DFT results

PBEsol gives AlInN4Sc2 in Pm (under uniaxial strain of -2% in the [010] direction) a static permittivity of 12.7.

r2SCAN gives BiCa2NbO6 in Cmc21 a static permittivity of 12.3.

r2SCAN gives Li8O6Si in P63cm a static permittivity of 6.8.

r2SCAN and HSE06 predicts that α-Cu3O8V2 in P-1 has a static permittivity of 8.9.